NaSrCaSiO4F (P21/c) by DFT-r2SCAN => cell volume V (36 atoms) 492.5 Å³, volume per atom 13.68 Å³
Ti2CSn MAX phase (P63/mmc) by DFT (LDA) => cell volume V 113.1 Å³, number of atoms in the cell 8, volume per atom 14.14 Å³
ordered Sr0.75Ca0.25B2O4 (P-1) by DFT-r2SCAN => cell volume V 623.3 Å³, number of atoms in the cell 56
cubic AlP by DFT-PBE => cell volume V 167.4 Å³, number of formula units Z 4
Ba1 I1 O2 Sc1 (Cmcm) by r²SCAN+D3(BJ) => cell volume V (Z = 4) 480.2 Å³
SnGeSi3 (R3m) by MACE-MPA-0 (machine-learned potential) => cell volume V (hexagonal axes) 712.9 Å³, number of atoms in the cell 30
α-HgCrO4 by DFT-r2SCAN => cell volume V 346.6 Å³, number of atoms in the cell 24
TaGe (Immm) by DFT-r2SCAN => cell volume V 139.1 Å³, number of formula units Z 4
Ba2 O6 Pb1 Sb1 (R-3) by DFT-r2SCAN => cell volume V (hexagonal axes) 465.0 Å³, number of formula units Z 3, volume per atom 15.50 Å³
In1 Ru3 Sc2 (Cmmm) by rev-vdW-DF2 => cell volume V (12 atoms) 195.4 Å³
Ti4WC5 (R-3m) by r²SCAN+rVV10 => cell volume V (hexagonal axes, Z = 3) 303.3 Å³
dolomite-type CaSn(BO3)2 by r²SCAN+rVV10 => cell volume V (hexagonal axes) 327.0 Å³, number of formula units Z 3, volume per atom 10.90 Å³
Ga2 Ge3 Os3 (P-4n2) by DFT-r2SCAN => cell volume V (Z = 4) 481.9 Å³
N1 Sc2 (P63mc) by DFT-r2SCAN => cell volume V 96.39 Å³, number of formula units Z 2
As2 Li5 N1 Zr1 (P4/mmm) by DFT (LDA) => cell volume V 130.9 Å³, number of atoms in the cell 9
Ba1 Ca1 Sn1 (Pnma) by CAM-B3LYP+SOC => cell volume V (Z = 4) 459.0 Å³
zircon LuVO4 by DFT-HSE06 => cell volume V 307.4 Å³, number of formula units Z 4
SrZrO3 (P4mm) by DFT-PBE => cell volume V (5 atoms) 72.64 Å³
MoBrCl3 (C2/m) by r²SCAN+D4 => cell volume V (Z = 4) 494.6 Å³, volume per atom 24.73 Å³
Co1 Ir2 Pd1 Si4 (Pm) by SevenNet-l3i5 (machine-learned potential) => cell volume V 112.2 Å³, number of formula units Z 1
B2O3 (Fdd2) by DFT-r2SCAN => cell volume V (Z = 32) 2357 Å³
MgZr2N3 (C2/c) by DFT-r2SCAN => cell volume V (24 atoms) 277.9 Å³
Nb3 O10 Pb2 Tl1 (P3m1) by DFT-r2SCAN => cell volume V 915.8 Å³, number of atoms in the cell 64
cubic ZrC by DFT-PBEsol => cell volume V (8 atoms) 101.9 Å³